First-principles data

Ba5Rh2Zn5 [C2/m] / r²SCAN / permittivity at 633 nm (ε1) -4.1 / permittivity at 633 nm (ε2) 14
Ba3Te2S [P-3m1], free carriers (electrons) / r²SCAN + spin-orbit coupling / highest power factor over relaxation time (300 K) 10 ×10¹⁰ W/(m K² s) / highest power factor over relaxation time (600 K) 29 ×10¹⁰ W/(m K² s) / highest power factor over relaxation time (900 K) 49 ×10¹⁰ W/(m K² s)
Ca2Ir4ZnAs3 [P-4m2] / r²SCAN / interband ε2 (3 eV) 11 / interband ε2 (5 eV) 6.0
PuF3 [P63/mmc], +2.4% uniaxial strain along [11-20] / PBEsol+U / magnetic moment 1.25 μB/atom
Ta5WV4 [P4/mmm] / MACE-MPA-0 (machine-learned potential) / bulk modulus 195 GPa
AgGaSnSe4 [I-4] / r²SCAN+rVV10 and r²SCAN / elastic constant (C16) 0.6 GPa
BaPdWO6 [P312], temperature: 600 K / r²SCAN / frequency below which heat is carried (50%) 52 cm-1 / frequency below which heat is carried (90%) 208 cm-1
Ni3AgSn2Sb [Cm], pressure: 8 GPa / SevenNet-l3i5 (machine-learned potential) / volume 16.5 Å³/atom